Simulation summary

compound	space group	system	method	remark	result
Cd4SiS6	Cc	-	DFT-r2SCAN	-	elastic stiffness C44 19.7 GPa; elastic stiffness C55 18.3 GPa; elastic stiffness C66 19.1 GPa; elastic stiffness C15 -0.2 GPa; elastic stiffness C25 0.7 GPa; elastic stiffness C35 3.5 GPa
PtFeMn2	I-4m2	-	r2SCAN + SOC	-	Fe orbital magnetic moment (spin quantization axis along c) 0.056 μ_B; Pt orbital magnetic moment (spin quantization axis along c) 0.037 μ_B; local orbital moment on Pt for spin quantisation along the a axis 0.048 μ_B
Al3Ru6NbTi2	C2/m	V_Al^{0} (site 2 of 2), 24-atom cell, from the pure elements	DFT-PBEsol	-	defect formation enthalpy ΔHf 5.05 eV
NiNbP	Pnma	dilute solid solution of manganese	DFT-r2SCAN	it replaces Nb	dissolution enthalpy under solute-saturated conditions 0.30 eV; ΔV -1.8 Å³ per solute atom; solute magnetic moment 3.6 μ_B
PtPdAgO4	Imma	-	DFT-r2SCAN	-	mean atomic spin moment of palladium including its induced spin density 1 μ_B
K2ScH5	P4/mmm	on the lattice of K2AlH5	HSE06+BSE	-	ground-state direct-exciton binding energy 1.547 eV; spectral position of the lowest-energy bright exciton 1.922 eV
MoTe2	P-6m2	-	DFT-r2SCAN	-	powder d_eff 12.8 pm/V; max. d_SHG (all polarizations parallel) 18.5 pm/V; Miller's delta 0.007 pm/V
FeCeGe3	I4mm	+1% uniaxial strain along [001]	EV93	doubtful: the average over energy may be far from the value at the Fermi level itself, and can even change the other way	near-Fermi-level density of states (DOS, window half-width ≈ 0.2 eV) 1.048 states/eV per atom
VF3	Cmcm	-	DFT-HSE06	-	calculated smallest direct band-gap energy Eg,dir 3.15 eV
Pd4CuAg	P4/mmm	-	DFT-r2SCAN	-	formation energy from the elements -0.06 eV per atom
Ga2NiCo	P4/mmm	(103) slab	DFT-r2SCAN	-	electron work function 4.52 eV
RbIO3(11-20)/Sr2Ta2O7(010) interface, coincidence cell 2	-	-	r2SCAN+rVV10	-	interface separation energy 0.565 J/m^2; shortest film–substrate distance 2.47 angstrom; dipole potential step across the interface -0.0273 eV